First-principles data

compound; symmetry; case; method; ε_⊥ (normal to the (001) plane) [%]
La3ZnIn2; P4/mmm, tetragonal; +1.5% biaxial strain parallel to (001); DFT-r2SCAN; -1.772
Ti2FeIr2PdAl2; P-4m2, tetragonal; +1% biaxial strain parallel to (001); DFT-r2SCAN; -1.632